According to r2SCAN+rVV10, Mo1 N1 S1 in R-3m has a net magnetization of 0.00 μB/atom. At the r2SCAN+rVV10 level, Cl1 I1 La2 Si1 in C2/m shows a net magnetization of 0.00 μB/atom. According to r2SCAN+rVV10, tin selenohypodiphosphate in Pc has a net magnetization of 0.00 μB/atom. At the rev-vdW-DF2 level, Be1 Cl4 I2 in P-4 shows a net magnetization of 0.00 μB/atom. According to rSCAN, Lu1 Ni1 Sb1 in F-43m (in the unit cell of ScNiSb) has a net magnetization of 0.00 μB/atom. According to DFT (r2SCAN), Ba1 Ga1 Ge5 in I-4m2 has a net magnetization of 0.00 μB/atom. At the DFT (r2SCAN) level, Ba2AlSbO6 in Fm-3m shows a net magnetization of 0.00 μB/atom. At the DFT (PBE) level, B2 Be1 Na2 O5 in C2/c shows a net magnetization of 0.00 μB/atom. At the r2SCAN+rVV10 level, iron thiogallate in P-3m1 shows a net magnetization of 0.00 μB/atom. At the r2SCANh level, MgCdB2O5 in Pc shows a net magnetization of 0.00 μB/atom. At the DFT (r2SCAN) level, Ag1 Li1 Mn2 N1 in P4/mmm shows a net magnetization of 0.00 μB/atom. At the r2SCANh level, B1 S3 Sc1 in P2_1 shows a net magnetization of 0.00 μB/atom. According to HSE06+D3, Ag1 Hg1 N1 O3 in Cm has a net magnetization of 0.00 μB/atom. According to r2SCAN+U, Mn10 Na23 O36 Tb3 in C2 (remark: 4f moments left out; the magnetic order is undecided) has a net magnetization of 0.25 μB/atom. At the r2SCAN+rVV10 level, Tl2InI3 in Cmmm shows a net magnetization of 0.00 μB/atom. According to hybrid DFT (HSE06), lithium iron(III) oxide in Pnnm has a net magnetization of 0.00 μB/atom. At the DFT (r2SCAN) level, Si1 Sr1 Zn1 in P6_3/mmc shows a net magnetization of 0.00 μB/atom. According to DFT (r2SCAN), B2 Ru3 Y1 in P6/mmm has a net magnetization of 0.00 μB/atom. According to DFT (r2SCAN), F6 Lu1 Rb3 in Fm-3m has a net magnetization of 0.00 μB/atom. According to DFT (r2SCAN), Mo1 Tc3 Zr2 in P6_3/mmc has a net magnetization of 0.00 μB/atom. At the r2SCAN+rVV10 level, Cs1 I1 K1 Sn1 in F-43m shows a net magnetization of 0.00 μB/atom. According to r2SCANh, perovskite lanthanum rhodate has a net magnetization of 0.00 μB/atom. At the r2SCAN+rVV10 level, Rb2AgYCl6 in Fm-3m shows a net magnetization of 0.00 μB/atom. At the DFT (r2SCAN) level, B1 La1 Ni3 in Imma shows a net magnetization of 0.00 μB/atom.